Computed values

Within r²SCAN+rVV10, GaHfSbO6 in P312 is found to have an E<sub>f</sub> of -2.50 eV/atom.
tetragonal Rh<sub>2</sub>CrIn in I4/mmm, No. 139 was studied in r²SCAN, where its E<sub>f</sub> equals -0.32 eV/atom.
Within HSE, Zn2GeO4 in Cmmm is found to have an E<sub>f</sub> of -1.53 eV/atom.
Within r²SCAN+U, tetragonal LiPbWF<sub>8</sub> in I-4, No. 82 is found to have an E<sub>f</sub> of -2.80 eV/atom.
Within r²SCAN+U, trigonal RbMgNpBr<sub>6</sub> in P-31c, No. 163 is found to have an E<sub>f</sub> of -1.88 eV/atom.
BaSrZn2Sn2 in P-3m1 was studied in HSE (remark: doubtful: it includes the strain energy of another functional's geometry), where its E<sub>f</sub> equals -0.59 eV/atom.
trigonal PbGe<sub>2</sub>SSe<sub>2</sub> in P3m1, No. 156 was studied in GGA-PBEsol, where its E<sub>f</sub> equals -0.33 eV/atom.
ScCoSn in Pnma was studied in r²SCAN, where its E<sub>f</sub> equals -0.45 eV/atom.
Within HSE, HgZnSn2As4 in I-4 is found to have an E<sub>f</sub> of -0.17 eV/atom.
trigonal AgPd<sub>2</sub>Se<sub>3</sub> in P-3m1, No. 164 was studied in r²SCAN, where its E<sub>f</sub> equals -0.32 eV/atom.
Within rVV10, triclinic C<sub>6</sub>H<sub>10</sub>INO<sub>2</sub> in P-1, No. 2 (remark: doubtful: the cell isn't fully relaxed) is found to have an E<sub>f</sub> of -0.37 eV/atom.
cubic NaCu<sub>3</sub>MnSe<sub>4</sub> in P-43m, No. 215 was studied in r²SCAN, where its E<sub>f</sub> equals -0.50 eV/atom.